Si0.76Al0.24OxNy glass (N/(N+O) = 0.05) by r²SCAN+rVV10 (remark: a learned potential made the glass) -> vibrational contribution to the entropy at 300 K 1.66 k_B per atom, ZPVE 102 meV atom⁻¹
S38Sb27Ge21As14 glass by r²SCAN+rVV10 (remark: a learned potential made the glass) -> vibrational contribution to the entropy at 300 K 4.39 k_B per atom, ZPVE 32.1 meV atom⁻¹
amorphous Fe80P13C7 by r²SCAN (remark: a learned potential made the glass) -> vibrational contribution to the entropy at 300 K 3.31 k_B per atom, ZPVE 42.5 meV atom⁻¹
Si0.84Mg0.16OxNy glass (N/(N+O) = 0.69) by r²SCAN+rVV10 (remark: a learned potential made the glass) -> vibrational contribution to the entropy at 300 K 1.38 k_B per atom, ZPVE 105 meV atom⁻¹
amorphous Ge28Te72 by r²SCAN+rVV10 (remark: a learned potential made the glass) -> vibrational contribution to the entropy at 300 K 5.77 k_B per atom, ZPVE 19.6 meV atom⁻¹
Al2O3-HfO2-SiO2 glass (24.2 mol% HfO2 and 14.5 mol% SiO2, balance Al2O3) by r²SCAN+rVV10 (remark: a learned potential made the glass) -> vibrational contribution to the entropy at 300 K 1.71 k_B per atom, ZPVE 88.6 meV atom⁻¹
Ta2O5-Sc2O3-TiO2-La2O3 glass (23 mol% TiO2, 20.4 mol% Sc2O3 and 4.4 mol% La2O3, balance Ta2O5) by r²SCAN+rVV10 (remark: a learned potential made the glass) -> vibrational contribution to the entropy at 300 K 2.36 k_B per atom, ZPVE 71.0 meV atom⁻¹
Si0.79Mg0.21OxNy glass (N/(N+O) = 0.16) by r²SCAN+rVV10 (remark: a learned potential made the glass) -> vibrational contribution to the entropy at 300 K 1.62 k_B per atom, ZPVE 101 meV atom⁻¹
Se95Sn5 glass by r²SCAN+rVV10 (remark: a learned potential made the glass) -> vibrational contribution to the entropy at 300 K 5.40 k_B per atom, ZPVE 23.9 meV atom⁻¹
Hf0.4La0.36Zr0.24OxNy glass (N/(N+O) = 0.25) by r²SCAN+rVV10 (remark: a learned potential made the glass) -> vibrational contribution to the entropy at 300 K 2.72 k_B per atom, ZPVE 60.9 meV atom⁻¹
glassy Co50Fe36B14 by r²SCAN (remark: a learned potential made the glass) -> vibrational contribution to the entropy at 300 K 3.18 k_B per atom, ZPVE 44.7 meV atom⁻¹
glassy W62Zn38 by r²SCAN (remark: a learned potential made the glass; some cells are partly ordered) -> vibrational contribution to the entropy at 300 K 4.41 k_B per atom, ZPVE 27.4 meV atom⁻¹
SnO2-GeO2-ZnO glass (30 mol% GeO2 and 20 mol% ZnO, balance SnO2) by r²SCAN+rVV10 (remark: a learned potential made the glass) -> vibrational contribution to the entropy at 300 K 2.36 k_B per atom, ZPVE 70.6 meV atom⁻¹
amorphous La44Ta31Al25 oxide by r²SCAN+rVV10 (remark: a learned potential made the glass) -> vibrational contribution to the entropy at 300 K 2.54 k_B per atom, ZPVE 67.6 meV atom⁻¹
SiO2-CaO glass (39 mol% CaO, balance SiO2) by r²SCAN+rVV10 (remark: a learned potential made the glass) -> vibrational contribution to the entropy at 300 K 2.00 k_B per atom, ZPVE 89.5 meV atom⁻¹
glassy Fe66Co14P10W10 by r²SCAN (remark: a learned potential made the glass; some cells are partly ordered) -> vibrational contribution to the entropy at 300 K 3.55 k_B per atom, ZPVE 37.4 meV atom⁻¹